Calculations on VWBC (Pm, #6) with PET-OMAD-S (machine-learned potential) (remark: doubtful: the cell and its end members may not have kept one structure) yield an alloy formation enthalpy from the Amm2 parent compounds VWB2 and VWC2 of 178.0 meV per atom.